Electron transport in BaNpO4(OH)·H2O (space group P-1) was studied in r2SCAN + spin-orbit coupling (remark: The undoped crystal's own electrons and holes change the coefficient by 10 μV/K or more up to 10¹⁹ per cm³ at 900 K, and the second set's often at heavier doping and lower temperature too. Those values, of which some even have their sign reversed, hang on the gap, and on giving electrons and holes the same relaxation time. r2SCAN usually makes a gap too narrow. HSE06 gives these bands a gap of 3.18 eV; The electrons are so heavy that they may hop rather than move in bands, which the calculation assumes), where its Seebeck coefficient α for a doping density of 1e+18/cm³ at 600 K equals -803 uV/K, its Seebeck coefficient α for a doping density of 1e+19/cm³ at 600 K equals -606 uV/K, its Seebeck coefficient α for a doping density of 1e+20/cm³ at 600 K equals -408 uV/K and its Seebeck coefficient α for a doping density of 1e+21/cm³ at 600 K equals -206 uV/K.

GaCoRh2 (space group Fm-3m) was studied in r2SCAN, where its energy of cohesion equals 4.98 eV per atom and its ρ equals 10.6 g/cm^3.

RuThH3 (space group Cmcm) was studied in r2SCAN, where its 450 nm reflectance equals 42 %, its 550 nm reflectance equals 41 %, its 633 nm reflectance equals 38 % and its 650 nm reflectance equals 37 %.

MgSnZn2Te4 (space group C2/m) (on the lattice of CdSnZn2Te4) was studied in PBEsol, where its lowest optical phonon frequency at Γ (imaginary shown as negative) equals 52.92 cm-1.

Ir2TaTi3 (space group P4/mmm) was studied in r2SCAN, where its Ti-3d N(E_F) per eV per Ti atom equals 0.57, its Ta-5d N(E_F) per eV per Ta atom equals 0.67 and its Ir-5d N(E_F) per eV per Ir atom equals 0.57.

MnBeB3 (space group P2/m) was studied in r2SCAN, where its volume equals 7.6 Å³ per atom.

Within r2SCAN with HSE06 band edges, Cl on O's site in HfSiO4 (space group I41/amd) (in the growth that favours it most) is found to have a defect formation energy at the valence band maximum (q = +1) of -1.11 eV, a defect formation energy at the valence band maximum (q = 0) of 4.20 eV and a defect formation energy at the valence band maximum (q = -1) of 8.96 eV.

An atomically thin sheet of SrGe2I6 (space group C2/m) (1 layer) was studied in r2SCAN+rVV10, where its energy of cleavage equals 0.17 J m⁻².

ReBa2NaO6 (space group Fm-3m) was studied in r2SCAN, where its Ba 5p PDOS per atom integrated over occupied states equals 5.9, its band center ε_5p − E_VBM of occupied Ba states equals -10.65 eV, its Re 5d PDOS per atom integrated over occupied states equals 3.8, its band center ε_5d − E_VBM of occupied Re states equals -4.61 eV, its O 2p PDOS per atom integrated over occupied states equals 5.0 and its band center ε_2p − E_VBM of occupied O states equals -1.88 eV.

CuNi6Ti (space group P4/mmm) was studied in r2SCAN, where its r2SCAN work of adhesion to Mg(0001) equals 2.53 J m⁻².

Within r2SCAN, Rh4Sr2GeAs3 (space group P-4m2) is found to have a Sr-4d N(E_F) per eV per Sr atom of 0.34, a Rh-4d N(E_F) per eV per Rh atom of 0.60, a Ge-4s N(E_F) per eV per Ge atom of 0.037, a Ge-4p N(E_F) per eV per Ge atom of 0.40, an As-4s N(E_F) per eV per As atom of 0.023 and an As-4p N(E_F) per eV per As atom of 0.34.

Within r2SCAN with HSE06 band edges, interstitial O in ZnTa2O6 (space group Pbcn) (remark: further charges may be stable) is found to have a zero-phonon line energy E_ZPL for capture of a hole by the defect with charge -2 of 2.50 eV.

Within r2SCAN, BaCa3Zn4 (space group P4/mmm) is found to have a wavelength of the reflectance dip of 660 nm and a R_min at the reflectivity dip of 57 %.

Within HSE06, ordered Hf0.5Zr0.5Mg5 (space group C2/m) is found to have a volume of 22.2 Å³ per atom.

Within r2SCAN+U, hübnerite (manganese tungstate) (at 300 K) is found to have a cubic anharmonicity of the forces at classical thermal amplitudes as a percentage of the harmonic term of 15, a percentage contribution of four-phonon processes to the scattering of heat-carrying phonons of 5 and a tunnelling contribution as a percentage of thermal conductivity of 5.

calcium metagermanate perovskite (space group Pnma) (+1% uniaxial strain along [001], other dimensions held) was studied in r2SCAN+D3(BJ), where its lowest optical phonon frequency at Γ (imaginary shown as negative) equals 148.6 cm-1, its relative permittivity ε_r (electronic contribution, averaged over directions) equals 4.078 and its long-wavelength index of refraction (isotropic average) equals 2.019.

Within r2SCAN+rVV10, UInSr2S6 (space group R3) is found to have a conduction-band effective mass parallel to the ab plane of 1.6 m_e.

Within r2SCAN with HSE06 band edges, an oxygen vacancy (Vac(O)) in V2O11Se2 (space group C2/c) (site 8f at 0.15 0.12 0.91, in equilibrium with the phases into which the crystal would decompose) (remark: further charges may be stable) is found to have a defect formation energy at the valence band maximum (q = +2) of -2.95 eV and a defect formation energy at the valence band maximum (q = 0) of 1.04 eV.

Within LAK, LaVI5O16 (space group P21/c) is found to have a μ_spin(V) of 0.73 μ_B.

Ta(110) grown on PdSe2(001) was studied in r2SCAN+rVV10 (remark: this method failed a lab check: work of separation), where its W_sep equals 3.09 J m⁻².

TlCuSe (space group P4/nmm) was studied in r2SCAN+rVV10, where its shortest Cu–Se distance equals 2.50 Å and its shortest Tl–Se distance equals 3.16 Å.

Electron transport in BiLa3O4Se3 (space group Amm2) was studied in r2SCAN + spin-orbit coupling, where its Seebeck coefficient α for a doping density of 1e+18/cm³ at 300 K equals -603 uV/K, its Seebeck coefficient α for a doping density of 1e+19/cm³ at 300 K equals -407 uV/K, its Seebeck coefficient α for a doping density of 1e+20/cm³ at 300 K equals -228 uV/K and its Seebeck coefficient α for a doping density of 1e+21/cm³ at 300 K equals -91 uV/K.

Cu2TaHfSi4 (space group P4mm) was studied in r2SCAN, where its Si 3p PDOS per atom integrated over occupied states equals 2.9 and its occupied Si 3p band centre relative to E_F equals -4.00 eV.

CaMnSe2 (space group R-3m) (at 600 K) was studied in r2SCAN, where its κ_L along a equals 1.2 W/mK, its κ_L,b equals 1.2 W/mK and its c-axis phonon thermal conductivity k_ph equals 1.5 W/mK.

Within PET-OMat-S (machine-learned potential), IrLiS2 (space group P-3m1) is found to have a Voigt–Reuss–Hill shear modulus of 38.76 GPa, a polycrystalline Young's modulus (Hill) of 99.38 GPa, an elastic constant C11 of 192.4 GPa, an elastic constant C12 of 63.88 GPa, an elastic constant C13 of 38.88 GPa and an elastic constant C33 of 82.94 GPa.

Within r2SCAN, AgCs3F7 (space group P4/mbm) is found to have a magnetic moment of 0.09 μ_B/atom.

Within r2SCAN, ZnCu3Ge (space group R-3m) is found to have a bulk modulus B of 110 GPa.

Bi2PtTe (space group R-3m) was studied in r2SCAN+rVV10, where its shortest Pt–Bi distance equals 2.82 Å and its shortest Bi–Te distance equals 3.24 Å.

orthorhombic NiTiSi was studied in r2SCAN + spin-orbit coupling (remark: The undoped crystal's own electrons and holes change the coefficient by 10 μV/K or more up to 10²¹ per cm³ at 300 K, up to 10²¹ at 600 K and up to 10²¹ at 900 K, and the second set's often at heavier doping and lower temperature too. Those values, of which some even have their sign reversed, hang on the overlap, and on giving electrons and holes the same relaxation time. HSE06 gives these bands no gap), where its intrinsic σ/τ along c at 300 K equals 18 ×10¹⁸ per Ω m s, its intrinsic σ/τ along c at 600 K equals 25 ×10¹⁸ per Ω m s and its intrinsic σ/τ along c at 900 K equals 34 ×10¹⁸ per Ω m s.

Au5Pt (space group Cmmm) was studied in r2SCAN, where its mean Bader atomic volume of platinum equals 17.3 Å^3 and its mean Bader atomic volume of gold equals 17.1 Å^3.

ZrHf2N2 (space group R-3m) was studied in r2SCAN, where its thermal expansion coefficient along the a axis at 300 K equals 6.4 ppm/°C, its α_b (300 K) equals 6.4 ppm/°C and its axial thermal expansivity α_c at 300 K equals 6.2 ppm/°C.

Within r2SCAN, the GaN(000-1)/ScAs interface is found to have a specific interfacial energy of 1.31 J m⁻².